Computed values

crystal & space group & theory & mean linear thermal expansion at 300 K [ppm/K] & mean linear thermal expansion from 300 to 1000 K [ppm/K] & fully quasi harmonic thermal expansion at 300 K [ppm/K] & mean Gruneisen parameter at 300 K & thermal pressure at 300 K [MPa/K] & zero point swelling [% of volume] & expt. \\
\hline
Zn$_2$SeS & P$\bar{4}$m2, No. 115 & r2SCAN & 7.7 & 8.3 & 7.9 & 0.89 & 1.6 & 0.47 & - \\
indium aluminum phosphide InAl$_3$P$_4$ & P$\bar{4}$3m, No. 215 & r2SCAN & 3.9 & 4.9 & 4.0 & 0.61 & 0.98 & 0.48 & - \\
chalcopyrite CuInS2 & I-42d & r2SCAN & 9.1 & 9.9 & 9.6 & 1.10 & 2.0 & 0.55 & - \\
2H-MoS2 & P63/mmc & r2SCAN+rVV10 & 6.7 & 7.4 & 7.0 & 0.36 & 0.68 & 0.39 & linear thermal expansion coefficient 5.84 10⁻⁶/K (hexagonal, polycrystal, 300 to 810 K, pellet, 95% dense) \\